Ta8Ir [I4/mmm] was studied in DFT (r2SCAN), where its V/N equals 17 Å³ per atom.

Ag3Ge5P6 [I-43m] was studied in DFT (r2SCAN), where its electric field gradient Vzz at Ag equals 10.1 ×10²¹ V/m², its EFG asymmetry parameter η at the Ag site equals 0.32, its electric field gradient Vzz at P equals -4.81 ×10²¹ V/m² and its EFG asymmetry parameter η at the P site equals 0.62.

Sr2MnSn2O8 [C2/m] (for T = 600 K) was studied in r²SCAN+U, where its 50% thermal conductivity accumulation frequency equals 58 cm-1 and its 90% thermal conductivity accumulation frequency equals 143 cm-1.

Sr4V4O11 [C2] was studied in r²SCAN+U+rVV10, where its E_f equals -2.9 eV per atom.

Mg2MnN2 [C2/m] was studied in DFT (r2SCAN), where its elastic constant C44 equals 73.2 GPa, its elastic constant C55 equals 75.2 GPa, its elastic constant C66 equals 81.7 GPa, its elastic constant C15 equals 50.0 GPa, its elastic constant C25 equals 4.7 GPa and its elastic constant C35 equals 29.7 GPa.

Within DFT-LDA, HfIr2Cu [I4/mmm] (on the lattice of TaIr2Cu) is found to have a near-Fermi-level density of states (DOS, window half-width ≈ 0.2 eV) of 0.664 states/eV per atom and an average vF of 4.256 10⁵ m/s.

NbGa7Sb8 [F-43m] was studied in DFT (r2SCAN), where its magnetic moment per atom equals 0.0 μ_B/atom.

AgCrP2O7 [P2_1/c] was studied in r²SCAN+U shifted to the HSE06 gap, where its refractive index n for 589 nm light polarised nearly normal to the b–c plane equals 1.78, its n(589 nm) at 9° from c equals 1.80 and its refractive index along the b axis at 589 nm equals 1.80.

Within DFT (r2SCAN), potassium iodate [R3c] (remark: without LO-TO splitting) is found to have an ω_max(Γ) of 795 cm-1.

ordered CuIn0.5Ga0.5O2 [P-3m1] was studied in r²SCAN + spin-orbit coupling (remark: The undoped crystal's own electrons and holes change the coefficient by 10 μV/K or more up to 10¹⁸ per cm³ at 600 K and up to 10¹⁹ at 900 K, and the second set's often at heavier doping and lower temperature too. Those values, of which some even have their sign reversed, hang on the gap, and on giving electrons and holes the same relaxation time. r2SCAN usually makes a gap too narrow. HSE06 gives these bands a gap of 1.86 eV), where its intrinsic a-axis thermopower at 600 K equals -322 μV K⁻¹, its intrinsic a-axis thermopower at 900 K equals -188 μV K⁻¹, its undoped thermopower at 600 K with ∇T along c equals -599 μV K⁻¹ and its undoped thermopower at 900 K with ∇T along c equals -409 μV K⁻¹.

ordered Ag3AuTe0.5Se1.5 [R3] was studied in hybrid DFT (HSE06), where its alloy formation enthalpy from the R32 parent compounds Ag3AuSe2 and Ag3AuTe2 equals 1.514 meV per atom.

Within r²SCAN+U, LiRaVF6 [C2] is found to have a V–F nearest-neighbor distance of 1.93 Å, a Li–F nearest-neighbor distance of 2.02 Å and a Ra–F nearest-neighbor distance of 2.67 Å.